First-principles data

compound & space group & theory & unit cell volume [Å³] & number of formula units Z \\
\hline
cadmium telluride & Pa$\bar{3}$ & r2SCAN+rVV10 & 502.9 & 8 \\